Simulation summary

| Crystal | Space group | Functional | Calculated Kane parameter E_p for the transition across the lowest direct bandgap [eV] |
|---|---|---|---|
| YAlN2 | Pna21 | r²SCAN | 0.01 |
| FrH | Pm3̄m, #221 | r²SCAN | 2.73 |
| BaAl(BO₃)F₂ | P6̄2c, #190 | r²SCAN | 0.00 |